Simulation summary

Crystal, Symmetry, Case, Theory, Remark, Charge-state transition level (+/0) referenced to the VBM [eV], Charge-state transition level (+/0) under the CBM [eV]
Ba4MgSi2N6, Fddd, "Nd on Ba's site, site 16g at 0.12 0.12 0.29", r²SCAN with HSE06 band edges, further charges may be stable; 4f levels left out, 2.53, 0.02